First-principles data

r²SCAN+U predicts that Ba2AmWO6 [C2/m] has a conventional cell volume (Z = 2) of 310.8 Å³ and a volume per atom of 15.54 Å³.

PET-OMAD-S (machine-learned potential) gives Ba4Zn2BiSb3 [Cm] a cell volume V (Z = 2) of 702.2 Å³ and a volume per atom of 35.11 Å³.

MS-PBEl predicts that Co3As [Pm-3n] has a cell volume (Z = 2) of 93.07 Å³ and a volume per atom of 11.63 Å³.

PET-OMat-S (machine-learned potential) predicts that Al2NbTi3 [P4/mmm] has a volume of the conventional unit cell (Z = 1) of 100.8 Å³.

r2SCAN gives Bi2Ba2O7 [Imma] a unit cell volume of 723.0 Å³, a number of formula units Z of 4 and a volume per atom of 16.43 Å³.

HSE06 gives La4Lu2O9 [P-3m1] a volume of the unit cell (Z = 1) of 227.4 Å³.

r2SCAN predicts that Mo3Al2Si4 [C2] has a volume of the conventional unit cell of 249.7 Å³ and a number of atoms in the cell of 18.

B3LYP+SOC predicts that HgMg3Se3Te [P3m1] has a conventional cell volume of 236.7 Å³ and a number of formula units Z of 1.

r²SCAN+SOC gives SnSiGe5C [Cm] a unit cell volume (Z = 2) of 328.7 Å³ and a volume per atom of 20.54 Å³.

HSE06 predicts that Hg2Cd3SeTe4 [R3m] has a unit cell volume (hexagonal axes) of 1022 Å³ and a number of atoms in the cell of 30.

HSE06 predicts that In4Al4NAs7 [R3m] has a volume of the conventional unit cell (hexagonal axes, Z = 3) of 1144 Å³ and a volume per atom of 23.83 Å³.

PBEsol predicts that SnZn2Ca [Fm-3m] has a unit-cell volume of 328.3 Å³, a number of atoms in the cell of 16 and a volume per atom of 20.52 Å³.

r²SCAN+rVV10 predicts that Na2KRbI4 [P2/m] has a volume of the conventional unit cell of 311.2 Å³, a number of atoms in the cell of 8 and a volume per atom of 38.90 Å³.

SevenNet-l3i5 (machine-learned potential) gives La4N2Te3 [Pnnm] a unit cell volume (18 atoms) of 550.8 Å³.

r2SCAN gives La2ZnFeO6 [R-3] a unit cell volume (hexagonal axes, 30 atoms) of 349.5 Å³ and a volume per atom of 11.65 Å³.

PET-OMat-S (machine-learned potential) predicts that InZrSb2 [Amm2] has a cell volume V (8 atoms) of 203.1 Å³.

rigid-ion Morse (force field) predicts that MgZn3Si2O8 [Cm] has a unit cell volume of 252.5 Å³, a number of atoms in the cell of 28 and a volume per atom of 9.018 Å³.

r2SCAN predicts that TaZr3C4 [Pm-3m] has a volume of the unit cell of 99.92 Å³ and a number of atoms in the cell of 8.

r²SCAN+rVV10 gives C6H18N2O6P2 [P2_1/c] a unit-cell volume (68 atoms) of 550.1 Å³ and a volume per atom of 8.090 Å³.

r2SCAN predicts that AuBS2 [I-42d] has a unit-cell volume (16 atoms) of 256.2 Å³ and a volume per atom of 16.01 Å³.

r²SCAN+D3(BJ) gives BeCdSnSiP4 [I-4] a unit cell volume (16 atoms) of 326.8 Å³.

r2SCAN gives AgCuV3 [Fmm2] a conventional cell volume (Z = 4) of 273.8 Å³.

HISS gives PbSnMg2S2Se2 [Cm] a unit-cell volume of 368.0 Å³ and a number of atoms in the cell of 16.

PBEsol predicts that Be2CdZnSe4 [Amm2] has a unit-cell volume of 332.3 Å³, a number of formula units Z of 2 and a volume per atom of 20.77 Å³.